Mg7CdS4Te2Se2 (Pm) was studied in PBEsol, where its cell volume V equals 417.4 Å³, its number of atoms in the cell equals 16 and its volume per atom equals 26.09 Å³. Within r2SCAN, KZnCO3F (P-6m2) is found to have a cell volume V (7 atoms) of 87.17 Å³. Sc2FeCo3P2 (Amm2) was studied in PBE, where its cell volume V (16 atoms) equals 216.3 Å³. Within PBE, Na2H2AsI (Pm) is found to have a cell volume V (6 atoms) of 129.2 Å³.